DFT results

compound; symmetry; method; volume of the unit cell (Z = 2) [Å³]
tetragonal TlIn2Br2Cl; I4/mmm; r2SCAN+rVV10; 409.2